{"compound": "ReSrF6", "space_group": "Fm-3m", "method": "DFT (r2SCAN)", "volume of the unit cell (32 atoms) [Å³]": 664.8}